When NbSe2I2 (C2/m) is calculated with r2SCAN+D4, an upper bound, the energy gain from the polar distortion is 0.0 meV/atom and the polarisation switching energy barrier Eb is 0.0 meV/atom.